Simulation summary

FePd3Pt4 (C2/m) was studied in r²SCAN, where its modulus of the Fe atomic spin moment with SO coupling equals 3.48 μ_B, its modulus of the Pd atomic spin moment with SO coupling equals 0.34 μ_B, its modulus of the Pt atomic spin moment with SO coupling equals 0.32 μ_B and its total spin magnetic moment with spin-orbit coupling equals 5.64 μB per formula unit.
Within r²SCAN, Ba2 Ir1 O6 Sr1 (Fm3̄m) is found to have a modulus of the Ir atomic spin moment with SO coupling of 1.10 μ_B and a modulus of the O atomic spin moment with SO coupling of 0.15 μ_B.
C₄H₈Cl₄O₂Re (C2/c) was studied in r2SCAN+rVV10, where its modulus of the Re atomic spin moment with SO coupling equals 0.29 μ_B.
Hf2ZrCoIr2Al3 (Amm2) was studied in r²SCAN, where its modulus of the Co atomic spin moment with SO coupling equals 0.90 μ_B and its total spin magnetic moment with spin-orbit coupling equals 0.79 μB per formula unit.